First-principles data

Calculations on CuAg2Pd in I4/mmm with DFT-HSE06 yield a lowest optical phonon at the zone centre (negative if imaginary) of 112.0 cm⁻¹. Calculations on NaTlCdS2 in C2/m with DFT-PBEsol yield a lowest optical phonon at the zone centre (negative if imaginary) of 31.24 cm⁻¹. Calculations on NbRuSi in P-6m2, No. 187 (+1% (10-10) biaxial strain) with DFT-r2SCAN yield a lowest optical phonon at the zone centre (negative if imaginary) of 125.0 cm⁻¹. With DFT-PBEsol, we obtain for orthorhombic Bi2SiO5 in Cmc21, No. 36 (uniaxial strain ∥ [100]: -3%, transverse dimensions constant) a lowest optical phonon at the zone centre (negative if imaginary) of 64.95 cm⁻¹, a mean electronic relative permittivity of 5.105 and a long-wavelength refractive index (mean over directions) of 2.259. Calculations on HgSiF6 in R-3, No. 148 (in the HgGeF6 lattice) with DFT-PBEsol yield a lowest optical phonon at the zone centre (negative if imaginary) of 84.95 cm⁻¹. With DFT-PBEsol, we obtain for HfSnGe2O8 in P2/m, No. 10 a lowest optical phonon at the zone centre (negative if imaginary) of 101.3 cm⁻¹, a mean electronic relative permittivity of 4.721, a mean lattice thermal conductivity at 300 K of 17.13 W/(m K), a mean lattice thermal conductivity at 300 K with a single isotope of each element of 17.40 W/(m K) and a long-wavelength refractive index (mean over directions) of 2.173. Calculations on Rh2CuAl in Fm-3m, No. 225 with DFT-r2SCAN yield a lowest optical phonon at the zone centre (negative if imaginary) of 185.8 cm⁻¹. Calculations on CdSbP in C2 (+1.5% uniaxial strain along [100], other dimensions held) with B3LYP yield a lowest optical phonon at the zone centre (negative if imaginary) of 47.61 cm⁻¹.